Simulation summary

- Sr7Mn2O11 (I4/mmm): r²SCAN+U net magnetic moment 0.00 μB/formula unit
- BaSnTeS (P4/nmm): r²SCAN+rVV10 total magnetic moment per formula unit 0.00 μB
- Ca5MnP4 (Cm): HSE06 (remark: not the ground state) magnetic moment 5.0 μB/formula unit
- AcO (F-43m): r²SCAN+rVV10 magnetic moment 0.00 μB per formula unit
- corundum-type V2O3 (R-3c): PBE net moment 0.00 μB/formula unit
- Fe15Si8O32 (C2/m): r²SCAN+U (remark: the magnetic order is undecided) total spin moment 54.00 μB/formula unit
- La15AgCu16O48 (I4/mmm): r²SCAN+U net magnetic moment 0.00 μB/formula unit
- Mn3CdO4 (R-3m): HISS total magnetic moment per formula unit 0.00 μB